First-principles data

Calculations on As1 Ba2 P1 (space group Cm) (300 K) with r²SCAN+rVV10 yield an intragranular κ_lat along the a axis (grain size 100 nm) of 2.3 W/m·K, a lattice thermal conductivity along the b axis within a single 100 nm grain of 2.4 W/m·K and a lattice thermal conductivity along the c axis within a single 100 nm grain of 1.4 W/m·K.
With r²SCAN, we obtain for Ho2 O4 Se1 Si1 (space group Pbcm) (300 K) an intragranular κ_lat along the a axis (grain size 100 nm) of 1.8 W/m·K, a lattice thermal conductivity along the b axis within a single 100 nm grain of 2.9 W/m·K and a lattice thermal conductivity along the c axis within a single 100 nm grain of 1.8 W/m·K.
With r²SCAN+rVV10, we obtain for Ag2 Cd1 S1 Si1 Te3 (space group Cm) (300 K) an intragranular κ_lat along the a axis (grain size 100 nm) of 0.47 W/m·K, a lattice thermal conductivity along the b axis within a single 100 nm grain of 0.46 W/m·K and a lattice thermal conductivity along the c axis within a single 100 nm grain of 0.43 W/m·K.
With r²SCAN+U, we obtain for MnPO₄ (manganic phosphate) (space group C2/c) (300 K) an intragranular κ_lat along the a axis (grain size 100 nm) of 7.2 W/m·K, a lattice thermal conductivity along the b axis within a single 100 nm grain of 6.1 W/m·K and a lattice thermal conductivity along the c axis within a single 100 nm grain of 4.5 W/m·K.
Calculations on Ca2 K3 O6 Ru1 (space group C2/m) (600 K) with r²SCAN yield an intragranular κ_lat along the a axis (grain size 100 nm) of 2.5 W/m·K, a lattice thermal conductivity along the b axis within a single 100 nm grain of 2.3 W/m·K and a lattice thermal conductivity along the c axis within a single 100 nm grain of 2.0 W/m·K.
Calculations on C2 Pt1 Rb2 (space group P-3m1) (300 K) with r²SCAN yield an intragranular κ_lat along the a axis (grain size 100 nm) of 1.1 W/m·K, a lattice thermal conductivity along the b axis within a single 100 nm grain of 1.1 W/m·K and a lattice thermal conductivity along the c axis within a single 100 nm grain of 14 W/m·K.
Calculations on Ba2 Co1 La2 O12 Te2 (space group R-3) (600 K) with r²SCAN+U yield an intragranular κ_lat along the a axis (grain size 100 nm) of 1.4 W/m·K, a lattice thermal conductivity along the b axis within a single 100 nm grain of 1.4 W/m·K and a lattice thermal conductivity along the c axis within a single 100 nm grain of 1.1 W/m·K.
With r²SCAN, we obtain for BaRh2Ge4S6 (space group Pbca) (at 600 K) an intragranular κ_lat along the a axis (grain size 100 nm) of 1.7 W/m·K, a lattice thermal conductivity along the b axis within a single 100 nm grain of 0.96 W/m·K and a lattice thermal conductivity along the c axis within a single 100 nm grain of 1.4 W/m·K.